Computed values

Compound, Symmetry, Method, Energy above hull [meV/atom], Cohesive energy [eV/atom], States at Fermi level [per eV per atom], Unenhanced Sommerfeld coefficient [mJ/(mol K²)], Density [g/cm³]
GaIn3Y4, P4/mmm, r²SCAN, 48, 3.92, 0.47, 8.88, 6.27
In3MgCa, I-4m2, r²SCAN, 43, 2.57, 0.22, 2.65, 5.08
Co3Rh, Pm-3m, r²SCAN, 18, 4.90, 0.81, 7.64, 9.76
InCu4La2Ge3, P-4m2, r²SCAN, 19, 4.29, 0.36, 8.4, 7.63